First-principles data

Within MACE-MPA-0 (machine-learned potential), ZrHfCa3O7 (space group I4mm, no. 107) is found to have a cell volume V of 345.6 Å³, a number of atoms in the cell of 24 and a volume per atom of 14.40 Å³.
Within DFT (r2SCAN), ReMgO4 (space group P2/c, no. 13) is found to have a conventional cell volume (12 atoms) of 130.7 Å³.
Te4Sb3AsI4 (space group Cm) was studied in rVV10, where its volume of the conventional unit cell equals 887.0 Å³, its number of atoms in the cell equals 24 and its volume per atom equals 36.96 Å³.
AlBNP (space group P-6m2) was studied in optB88-vdW, where its cell volume V equals 64.27 Å³ and its number of formula units Z equals 1.
Sn3N4 (space group I-43d) was studied in MACE-MPA-0 (machine-learned potential), where its unit cell volume equals 433.8 Å³ and its number of formula units Z equals 4.
SnGa3Pd2Sc6 (space group I4mm, no. 107) was studied in SevenNet-l3i5 (machine-learned potential), where its conventional cell volume (24 atoms) equals 472.2 Å³.
Within GAM, GaAl4As5 (space group R3m) is found to have a unit cell volume (hexagonal axes, 30 atoms) of 724.1 Å³.
Within DFT (r2SCAN), Mo2ScSiS7 (space group P312, no. 149) is found to have a cell volume of 471.2 Å³, a number of formula units Z of 2 and a volume per atom of 21.42 Å³.
Within r2SCAN+rVV10, PdCs2I6 (space group I4/mmm, no. 139) is found to have a conventional cell volume (Z = 2) of 728.7 Å³.
AgAl (space group C2/m) was studied in DFT (PBEsol), where its cell volume V equals 259.7 Å³, its number of formula units Z equals 8 and its volume per atom equals 16.23 Å³.
Within DFT (PBE), α-tantalum metal is found to have a unit cell volume (2 atoms) of 36.63 Å³.
ordered In0.8Ga0.2N (space group C2/m, no. 12) was studied in HISS, where its unit cell volume (20 atoms) equals 232.3 Å³.
YCuInGa4 (space group P4/mmm) was studied in DFT (PBEsol), where its unit-cell volume (7 atoms) equals 129.4 Å³ and its volume per atom equals 18.49 Å³.
Within hybrid DFT (HSE06), InNaRb2I3Cl (space group Pm, no. 6) is found to have a unit cell volume of 339.4 Å³, a number of atoms in the cell of 8 and a volume per atom of 42.42 Å³.
Within DFT (r2SCAN), NbNaSiO5 (space group P21/c, no. 14) is found to have a unit cell volume (32 atoms) of 391.0 Å³.
Within DFT (PBEsol), CaSiO2S (space group P4mm) is found to have a cell volume (Z = 1) of 65.99 Å³.
PtNbS3Se (space group P3m1, no. 156) was studied in GFN1-xTB (tight binding) (remark: doubtful: it relaxed to a cell whose proportions differ from the given one's by over 8%), where its unit cell volume equals 91.86 Å³, its number of formula units Z equals 1 and its volume per atom equals 15.31 Å³.
Re2La10Br15 (space group P-1, no. 2) was studied in r2SCAN+rVV10, where its unit-cell volume equals 958.8 Å³ and its number of formula units Z equals 1.
Within PET-MAD-S 1.6 (machine-learned potential), Re3NbS4Te4 (space group R3m, no. 160) is found to have a unit cell volume (hexagonal axes, 36 atoms) of 797.3 Å³.
Within DFT (r2SCAN), Co3H (space group P-3m1, no. 164) is found to have a volume of the unit cell of 35.00 Å³, a number of atoms in the cell of 4 and a volume per atom of 8.750 Å³.
Ru7Ta (space group Fm-3m, no. 225) was studied in DFT (PBEsol), where its volume of the conventional unit cell equals 443.0 Å³ and its number of atoms in the cell equals 32.
vacancy-ordered double perovskite TiRb2I6 was studied in r2SCAN+rVV10, where its unit cell volume (36 atoms) equals 1435 Å³ and its volume per atom equals 39.85 Å³.
Within SevenNet-0 (machine-learned potential), ScBa2BiO6 (space group P4/mmm) is found to have a volume of the conventional unit cell of 155.4 Å³, a number of atoms in the cell of 10 and a volume per atom of 15.54 Å³.
Heusler SnNi2Lu (space group Fm-3m, no. 225) was studied in DFT (r2SCAN), where its volume of the conventional unit cell equals 255.1 Å³ and its number of atoms in the cell equals 16.
Ti2VS3Se3 (space group P3m1, no. 156) was studied in rVV10, where its unit cell volume (9 atoms) equals 184.1 Å³.
AlCu2 (space group I4/mmm, no. 139) was studied in hybrid DFT (HSE06), where its unit cell volume (6 atoms) equals 76.01 Å³.
Au4Pd (space group Immm, no. 71) was studied in DFT (r2SCAN), where its volume of the conventional unit cell (Z = 2) equals 169.7 Å³.
Within DFT (r2SCAN), Mn4FeCo3 (space group Immm) is found to have a unit cell volume of 193.4 Å³ and a number of formula units Z of 2.
Within r2SCAN+SOC, VWNb2C4 (space group P3m1, no. 156) is found to have a unit cell volume of 85.67 Å³ and a number of atoms in the cell of 8.
CdSr2Sb2 (space group Cmc21, no. 36) was studied in DFT (PBEsol), where its unit cell volume equals 651.8 Å³, its number of formula units Z equals 4 and its volume per atom equals 32.59 Å³.
Within r2SCAN+rVV10, TlKCO3 (space group P-3m1, no. 164) is found to have a unit cell volume (Z = 2) of 191.6 Å³ and a volume per atom of 15.97 Å³.
Cu15AuP16N32 (space group I-4) was studied in DFT (r2SCAN), where its cell volume V equals 1239 Å³ and its number of atoms in the cell equals 128.